DFT results

DFT (PBEsol) predicts that a neutral Rh vacancy in tetragonal CaRh4P3 [P4/mmm, tetragonal] (32-atom cell, from the pure elements) has a formation energy of 1.83 eV.
r2SCAN+rVV10 gives a neutral H vacancy in trigonal Rb2MgFeH6 [P-3m1, trigonal] (60-atom cell, from the pure elements) (remark: doubtful: it includes the strain energy of another functional's geometry) a formation energy of 1.62 eV.
r2SCAN meta-GGA predicts that a neutral native Bi interstitial in orthorhombic AgCuBiO4 [Imma, orthorhombic] (28-atom cell, from the pure elements) has a formation energy of -1.42 eV.
r2SCAN meta-GGA gives a neutral F vacancy (4-fold site) in CaF2 [P-62m] (54-atom cell, Ca-rich) a formation energy of 0.79 eV.
r2SCAN meta-GGA gives a neutral Ge vacancy in trigonal BaYCu2Ge2 [P-3m1, trigonal] (24-atom cell, from the pure elements) a formation energy of 2.29 eV.
r2SCAN meta-GGA predicts that a neutral N vacancy in monoclinic HfTi5N5 [C2/m, monoclinic] (N-rich) has a formation energy of 3.28 eV.
r2SCAN+rVV10 predicts that a neutral Ni antisite on the Pd site in cubic ScPdNiGa [F-43m, cubic] (32-atom cell, from the pure elements) has a formation energy of 0.56 eV.
DFT-LDA gives a neutral Ga vacancy (site 3 of 4) in triclinic ordered Ga0.8Al0.2P0.4As0.6 [P1, triclinic] (30-atom cell, from the pure elements) (remark: doubtful: it includes the strain energy of another functional's geometry) a formation energy of 3.97 eV.
r2SCAN meta-GGA predicts that a neutral B vacancy in tetragonal YFe2B2 [I4/mmm, tetragonal] (B-rich) has a formation energy of 1.81 eV.
HSE06 hybrid DFT predicts that a neutral Au antisite on the Sn site in rhombohedral AuSn2Sb [R-3m, rhombohedral] (28-atom cell, from the pure elements) (remark: doubtful: it includes the strain energy of another functional's geometry) has a formation energy of 0.32 eV.
HSE06 hybrid DFT gives a neutral Fe vacancy in tetragonal Sr2Fe2OSe2F2 [I4/mmm, tetragonal] (36-atom cell, from the pure elements) (remark: doubtful: it includes the strain energy of another functional's geometry) a formation energy of 2.22 eV.
r2SCAN+U gives a neutral O vacancy in triclinic Ca2Fe3O8 [P-1, triclinic] (site 2i at 0.39 0.17 0.22, O-rich) a formation energy of 1.26 eV.